DFT results

Pnma TcP3(100) with a R-3c Al2O3(01-12) overlayer
functional: r²SCAN+rVV10
work of separation: 0.764 J/m²
shortest distance across: 1.72 Å
interface dipole: -1.36 eV

P-3m1 ZrS2(0001) with a Pmn2_1 Cu3PSe4(010) overlayer
functional: r²SCAN+rVV10
work of separation: 0.338 J/m²
shortest distance across: 2.33 Å
interface dipole: -0.669 eV

Ia-3 Mg3P2(110) with a P-3m1 ZrTe2(0001) overlayer
functional: r²SCAN+rVV10
remark: this method failed a lab check: work of separation
work of separation: 0.376 J/m²

I-42m Cu2HgGeS4(001) on I-42d CaGeN2(001)
functional: r²SCAN+rVV10
work of separation: 1.22 J/m²
shortest distance across: 1.88 Å
interface dipole: 1.01 eV

F-43m CdS(110) on P-4m2 AlInAs2(100) [zincblende (110)], fit 3
functional: r²SCAN+rVV10
work of separation: 0.70 J/m²
shortest distance across: 2.28 Å
interface dipole: 0.00 eV

Li(110) in contact with B-terminated MoB2(0001) (rhombohedral MoB2 type)
functional: r²SCAN+rVV10
work of separation: 3.60 J/m²
work of adhesion (at most twice the metal's surface energy): 1.10 J/m²
contact angle: 0 degrees
spacing: 1.53 Å

Pmc2_1 AlGaN2(010) [wurtzite (10-10)] with a P6/mmm ThNi2(10-11) overlayer
functional: r²SCAN+rVV10
remark: this method failed a lab check: work of separation
work of separation: 3.02 J/m²

TiN(001) in contact with Li3PO4(110) (lithiophosphate type)
functional: r²SCAN+rVV10
remark: this method failed a lab check: a work of adhesion's change between two substrates
work of separation: 0.78 J/m²
work of adhesion (at most twice the metal's surface energy): 0.78 J/m²
contact angle: 124 degrees

I4mm BaSrTi2O6(110) [perovskite (100)] with an I-42d ZnSnP2(100) overlayer
functional: r²SCAN+rVV10
work of separation: 0.34 J/m²
shortest distance across: 1.66 Å
interface dipole: 0.11 eV

I4_1/amd CaCrO4(101) with an Im-3m Cr(100) overlayer
functional: r²SCAN+rVV10
remark: this method failed a lab check: work of separation
work of separation: 3.39 J/m²

Pm-3m RbHgF3(110) with a Cmcm ScSi(010) overlayer
functional: r²SCAN+rVV10
remark: this method failed a lab check: work of separation
work of separation: 3.07 J/m²

C2/c BiVO4(010) with an I4/mcm Ba3SiO5(001) overlayer
functional: r²SCAN+rVV10
work of separation: 1.24 J/m²
shortest distance across: 2.05 Å
interface dipole: -3.89 eV

Pm-3m CsBr(110) with an Im-3m Fe(110) overlayer
functional: r²SCAN+rVV10
remark: this method failed a lab check: work of separation
work of separation: 0.551 J/m²

Pnma LaGaO3(110) with a P6_3/mmc MoS2(0001) overlayer
functional: r²SCAN+rVV10
work of separation: 0.378 J/m²
shortest distance across: 3.06 Å
interface dipole: 0.0972 eV

Pm-3m Sr3BiN(110) with a P6_3/mmc Hf(10-10) overlayer
functional: r²SCAN+rVV10
remark: this method failed a lab check: work of separation
work of separation: 1.15 J/m²

Fm-3m Ar(100) on Pnna GeAsSe(001)
functional: r²SCAN+rVV10
work of separation: 0.14 J/m²
shortest distance across: 3.83 Å
interface dipole: -0.09 eV

P6_3mc ZnO(11-20) with a P-6m2 TaN(11-20) overlayer
functional: r²SCAN+rVV10
remark: this method failed a lab check: work of separation
work of separation: 2.71 J/m²

Aem2 Bi2TeO5(100) with a F-43m AlAs(110) overlayer
functional: r²SCAN+rVV10
work of separation: 0.87 J/m²
shortest distance across: 1.80 Å
interface dipole: 1.49 eV

Pt(001) in contact with Sr-terminated SrHfO3(101) (orthorhombic perovskite type)
functional: r²SCAN+rVV10
remark: this method failed a lab check: a work of adhesion's change between two substrates
work of separation: 1.58 J/m²
work of adhesion (at most twice the metal's surface energy): 1.58 J/m²
contact angle: 112 degrees

P-3m1 CaZn2P2(0001) with a Fd-3m TiW(111) [bcc (111)] overlayer
functional: r²SCAN+rVV10
remark: this method failed a lab check: work of separation
work of separation: 2.90 J/m²

R-3m Sr3V2O8(0001) with a P4/mmm MnPt(101) overlayer
functional: r²SCAN+rVV10
remark: this method failed a lab check: work of separation
work of separation: 0.954 J/m²

Fm-3m PbS(100) on Pm-3m SrTiO3(100)
functional: r²SCAN+rVV10
work of separation: 0.62 J/m²
shortest distance across: 2.62 Å
interface dipole: -0.06 eV

R-3m RbSmS2(10-14) with a Fm-3m Ca(111) overlayer
functional: r²SCAN+rVV10
remark: this method failed a lab check: work of separation
work of separation: 0.584 J/m²

Pna2_1 BeSiN2(100) with an I4/mmm Ca4P2O(001) overlayer
functional: r²SCAN+rVV10
work of separation: 2.28 J/m²
shortest distance across: 2.20 Å
interface dipole: -1.99 eV

Fm-3m Cu(100) on Pnma TiSi(110)
functional: r²SCAN+rVV10
work of separation: 3.02 J/m²
shortest distance across: 2.31 Å
contact potential: 0.494 eV

Ta(110) on Ta2C(01−12) (anti-CdI2 structure)
functional: r²SCAN+rVV10
work of separation: 4.22 J/m²
work of adhesion (at most twice the metal's surface energy): 4.22 J/m²
contact angle: 61.5 degrees
spacing: 1.95 Å

Al(111) on Sc-ended ScB2(0001) (aluminium diboride structure)
functional: r²SCAN+rVV10
work of separation: 2.74 J/m²
work of adhesion (at most twice the metal's surface energy): 2.06 J/m²
contact angle: 0 degrees
spacing: 2.46 Å

Pnma GdAlO3(110) with a P6_3mc BeO(10-10) overlayer
functional: r²SCAN+rVV10
work of separation: 1.92 J/m²
shortest distance across: 1.63 Å
interface dipole: 1.66 eV

P6_3/mmc Hf2S(0001) with a Pm-3m HfRu(111) overlayer
functional: r²SCAN+rVV10
work of separation: 4.80 J/m²
shortest distance across: 2.49 Å
contact potential: -0.339 eV

Pnnm RuSb2(110) on F-43m SiC(110)
functional: r²SCAN+rVV10
work of separation: 2.13 J/m²
shortest distance across: 2.17 Å
interface dipole: -1.06 eV

I4/mcm CuAl2(211) on P3121 AlPO4(10-10), fit 2
functional: r²SCAN+rVV10
remark: this method failed a lab check: work of separation
work of separation: 0.627 J/m²

P-6m2 WN(10-12) with a Pnma ZrPtGe(100) overlayer
functional: r²SCAN+rVV10
work of separation: 4.44 J/m²
shortest distance across: 2.15 Å